Calculated properties

Crystal	Symmetry	Method	TDDFT principal electron energy-loss peak position [eV]
hexagonal Re$_{6}$RuPt	P$\bar{6}$m2	time-dependent r2SCAN	29.3